Computed values

r²SCAN gives Y6CuZn5 (space group Cmmm) an optical absorption per unit volume of a small spherical particle in water between 400 and 700 nm of 17 μm²/μm³ and an optical absorption per unit volume of a small spherical particle in water between 700 and 1350 nm of 7.7 μm²/μm³.
r²SCAN predicts that RhMoP2 (space group P6_3/mmc) has an optical absorption per unit volume of a small spherical particle in water between 400 and 700 nm of 11 μm²/μm³ and an optical absorption per unit volume of a small spherical particle in water between 700 and 1350 nm of 3.8 μm²/μm³.